Calculations on Ag3OF2 [C2/m] with DFT-r2SCAN yield a unit cell volume (24 atoms) of 338.6 Å³ and a volume per atom of 14.11 Å³.